Simulation summary

1. orthorhombic SnCs2I4 [#64]: r²SCAN+rVV10 first-step mass loss due to I release 28.4 %